Calculated properties

PBEsol+DMFT at 600 K with a fixed double counting, paramagnetic gives InMnHf2 in P4/mmm, tetragonal (double counting: fixed, bands: pbesol, kelvin: 600) a DMFT gap in the paramagnetic phase of 0.0 eV, a m*/m_DFT from DMFT of 1.11, a γ_DMFT per f.u. of 4.8 mJ/(mol K²), a long-lived local magnetic moment (DMFT) of 0.18 μ_B and a largest instantaneous local magnetic moment along one axis from DMFT of 1.78 μ_B.

PBEsol+DMFT at 600 K with a fixed double counting, paramagnetic predicts that NiCo in P-3m1, trigonal (double counting: fixed, bands: pbesol, kelvin: 600) has a DMFT gap in the paramagnetic phase of 0.0 eV, a m*/m_DFT from DMFT of 2.04, a γ_DMFT per f.u. of 23.5 mJ/(mol K²), a maximum persistent local magnetic moment along one axis in the paramagnetic state (DMFT) of 0.78 μ_B and a largest instantaneous local magnetic moment along one axis from DMFT of 1.63 μ_B.

r2SCAN+DMFT at 600 K with a fixed double counting, paramagnetic gives Fe4ZrSi2 in Pnnm, orthorhombic (double counting: fixed, bands: r2scan, kelvin: 600) a DMFT gap in the paramagnetic phase of 0.0 eV, a maximum persistent local magnetic moment along one axis in the paramagnetic state (DMFT) of 1.08 μ_B and a largest instantaneous local magnetic moment along one axis from DMFT of 2.01 μ_B.

r2SCAN+DMFT at 600 K with a fixed double counting, paramagnetic predicts that Ga3Co7 in C2/m, monoclinic (double counting: fixed, kelvin: 600) has a DMFT gap in the paramagnetic phase of 0.0 eV.

r2SCAN+DMFT at 600 K with J = 0.2 eV, paramagnetic predicts that Ru2Bi5O12 in C2/m, monoclinic (j: 0.2, double counting: following, bands: r2scan, kelvin: 600) has a DMFT gap in the paramagnetic phase of 0.0 eV, a m*/m_DFT from DMFT of 1.44, a maximum persistent local magnetic moment along one axis in the paramagnetic state (DMFT) of 0.47 μ_B and a largest instantaneous local magnetic moment along one axis from DMFT of 1.55 μ_B.

r2SCAN+DMFT at 600 K with a fixed double counting, paramagnetic predicts that PdMn3P4 in P2_1/m, monoclinic (double counting: fixed, bands: r2scan, kelvin: 600) has a DMFT gap in the paramagnetic phase of 0.0 eV, a maximum persistent local magnetic moment along one axis in the paramagnetic state (DMFT) of 0.90 μ_B and a largest instantaneous local magnetic moment along one axis from DMFT of 2.08 μ_B.

r2SCAN+DMFT at 600 K with a fixed double counting, paramagnetic gives MnCo2Ga3 in P4/mmm (double counting: fixed, kelvin: 600) a DMFT gap in the paramagnetic phase of 0.0 eV, a maximum persistent local magnetic moment along one axis in the paramagnetic state (DMFT) of 2.76 μ_B and a largest instantaneous local magnetic moment along one axis from DMFT of 3.13 μ_B.

r2SCAN+DMFT at 600 K with a fixed double counting, paramagnetic predicts that Al4CoFe3 in P4/mmm, tetragonal (double counting: fixed, bands: r2scan, kelvin: 600) has a DMFT gap in the paramagnetic phase of 0.0 eV, a maximum persistent local magnetic moment along one axis in the paramagnetic state (DMFT) of 0.84 μ_B and a largest instantaneous local magnetic moment along one axis from DMFT of 1.78 μ_B.

PBEsol+DMFT at 600 K with U = 5.9 eV and a fixed double counting, paramagnetic predicts that Cr2Ti4Ge5 in Ibam, orthorhombic (u: 5.9, double counting: fixed, bands: pbesol, kelvin: 600) has a DMFT gap in the paramagnetic phase of 0.0 eV, a m*/m_DFT from DMFT of 1.59, a γ_DMFT per f.u. of 32.8 mJ/(mol K²), a maximum persistent local magnetic moment along one axis in the paramagnetic state (DMFT) of 0.93 μ_B and a largest instantaneous local magnetic moment along one axis from DMFT of 2.263 μ_B.

PBEsol+DMFT at 600 K with a fixed double counting, paramagnetic predicts that VFe2Si in Fm-3m, cubic has a DMFT gap in the paramagnetic phase of 0.0 eV, a m*/m_DFT from DMFT of 1.86, a γ_DMFT per f.u. of 24.0 mJ/(mol K²), a largest instantaneous local magnetic moment along one axis from DMFT of 1.76 μ_B and a maximum persistent local magnetic moment along one axis in the paramagnetic state (DMFT) of 0.59 μ_B.

r2SCAN+DMFT at 600 K with a fixed double counting, paramagnetic gives thiospinel V2CuS4 (double counting: fixed, kelvin: 600) a DMFT gap in the paramagnetic phase of 0.0 eV. In experiments on V2CuS4 (spinel, Fd-3m), the band gap is 0 eV (a metal, no gap).

r2SCAN+DMFT at 600 K with a fixed double counting, paramagnetic gives MoVTi3 in R3m, rhombohedral (double counting: fixed, bands: r2scan, kelvin: 600) a DMFT gap in the paramagnetic phase of 0.0 eV, a m*/m_DFT from DMFT of 1.22, a γ_DMFT per f.u. of 20.9 mJ/(mol K²), a maximum persistent local magnetic moment along one axis in the paramagnetic state (DMFT) of 0.45 μ_B and a largest instantaneous local magnetic moment along one axis from DMFT of 1.96 μ_B.

r2SCAN+DMFT at 300 K with a fixed double counting, paramagnetic gives orthorhombic TiNiSi in Pnma (double counting: fixed, bands: r2scan, kelvin: 300) a DMFT gap in the paramagnetic phase of 0.0 eV, a m*/m_DFT from DMFT of 1.20, a γ_DMFT per f.u. of 0.7 mJ/(mol K²), a maximum persistent local magnetic moment along one axis in the paramagnetic state (DMFT) of 0.10 μ_B and a largest instantaneous local magnetic moment along one axis from DMFT of 1.60 μ_B.

r2SCAN+DMFT at 600 K with a fixed double counting, paramagnetic predicts that Ti4Fe2N3 in P4/mmm, tetragonal (double counting: fixed, bands: r2scan, kelvin: 600) has a DMFT gap in the paramagnetic phase of 0.0 eV, a m*/m_DFT from DMFT of 1.18, a γ_DMFT per f.u. of 2.9 mJ/(mol K²), a maximum persistent local magnetic moment along one axis in the paramagnetic state (DMFT) of 0.06 μ_B and a largest instantaneous local magnetic moment along one axis from DMFT of 1.59 μ_B.

r2SCAN+DMFT at 600 K with a fixed double counting, paramagnetic gives Mn2CoB2 in Cmmm a DMFT gap in the paramagnetic phase of 0.0 eV, a largest instantaneous local magnetic moment along one axis from DMFT of 2.34 μ_B and a long-lived local magnetic moment (DMFT) of 1.38 μ_B.

r2SCAN+DMFT at 600 K with a fixed double counting, paramagnetic gives MnLuB2 in Pnma, orthorhombic (double counting: fixed, bands: r2scan, kelvin: 600) a DMFT gap in the paramagnetic phase of 0.0 eV, a long-lived local magnetic moment (DMFT) of 0.59 μ_B and a largest instantaneous local magnetic moment along one axis from DMFT of 2.08 μ_B.